First-principles data

| formula | symmetry | method | result |
|---|---|---|---|
| Ag3SI | R3 | PET-MAD-S 1.6 (machine-learned potential) | unit-cell volume (hexagonal axes) 359.2 Å³; number of formula units Z 3 |
| Ta8In | I4/mmm | DFT (PBEsol) | cell volume (Z = 2) 324.5 Å³ |
| Nb2O5 | Pmmn | DFT (PBEsol) | cell volume V (14 atoms) 194.6 Å³ |
| hexagonal Y$_3$PdAl$_3$Sn$_2$ | P$\bar{6}$2m | DFT (r2SCAN) | unit-cell volume 197.9 Å³; number of formula units Z 1 |
| orthorhombic Sn$_2$S$_3$Te | Pmn2$_1$ | r2SCAN+rVV10 | volume of the unit cell 311.2 Å³; number of atoms in the cell 12 |
| orthorhombic Cs$_3$VO$_4$ (cesium orthovanadate) | Pmmn | DFT (PBE) | unit cell volume 390.1 Å³; number of atoms in the cell 16 |
| trigonal ScNiCuAl | P$\bar{3}$m1 | r2SCAN+rVV10 | conventional cell volume 117.5 Å³; number of formula units Z 2 |
| orthorhombic Ga$_2$Al$_2$P$_3$As | Pmm2 | GFN1-xTB (tight binding) | unit-cell volume (8 atoms) 176.2 Å³; volume per atom 22.03 Å³ |